Calculated properties

crystal  symmetry  method  remark  heat of formation [eV/atom]  lab value
elpasolite Rb2NaErF6  -  r²SCAN  -  -3.6  -
K2InBiCl6  #146  MACE-MPA-0 (machine-learned potential)  -  -1.5  -
SbSeBr  R3m  PET-OMat-S+D3(BJ) (machine-learned potential)  -  -0.5  -
KMo(BO3)2  #148  r2SCAN+U  -  -2.4  -
NiAg6  #166  vdW-DF-C09  doubtful: it includes the strain energy of another functional's geometry  0.1  -
ordered HfTa0.5Nb0.5Si0.5Ge0.5  #15  r2SCAN+SOC  doubtful: it includes the strain energy of another functional's geometry  -0.7  -
Hf2Ni3CuAl2  P3m1  OFR2  doubtful: it includes the strain energy of another functional's geometry  -0.6  -
RhSnS  #14  r²SCAN  -  -0.6  -
CsKSe  Pnma  r2SCAN+rVV10  -  -1.3  -
SbP2O7  P21/c  r²SCAN  -  -2.0  -
Rh6In2N  #225  r²SCAN  -  -0.2  -
Sc2AlN3  #10  r²SCAN  -  -1.8  -
LaRhBN  P4/nmm  r²SCAN  -  -1.2  -
ordered K0.6Li0.4I  #44  r²SCAN  -  -1.7  -
Ti4TaPt5  #123  r²SCAN  -  -0.9  -
ZnAlBiS  #160  PBEsol  -  -0.2  -
La4Bi3Sb  #13  r2SCAN+rVV10  -  -1.4  -
RbKCuF6  #149  r²SCAN  -  -2.1  -
Ca2Pt9Ge3  #15  r²SCAN  -  -0.7  -
InGa3AsBi3  #38  BEEF-vdW  -  0.0  -
AgMgCuSe2  #13  LDA  doubtful: it includes the strain energy of another functional's geometry  -0.4  -
Hf6FeCo  #38  r²SCAN  -  -0.1  -
V2Fe  #139  r²SCAN  doubtful  -0.1  -
Ti3RuCN  #44  PBEsol  -  -0.8  -
LaPt  #63  r²SCAN  -  -1.3  formation enthalpy = -199 kJ/mol, or -1.03 eV/atom (298 K, high temperature calorimetry)
ordered Hf0.75Ti0.25V2  #8  r²SCAN  -  0.1  -
Sr2GeN2  Cmce  r²SCAN  -  -0.8  -
ScB3N4  #115  RPA@r2SCAN  -  -0.9  -
AcOCl  P4/nmm  r2SCAN+rVV10  -  -3.6  -
CuTcO3  #9  r2SCAN+U  -  -1.3  -
cochromite (cobalt(II) chromite)  -  PBE+D3  D3 may have made this false  -1.7  formation enthalpy = -342.1 kcal/mol (298 K)
Bi2PoSe2  #160  r2SCAN+rVV10  -  -0.4  -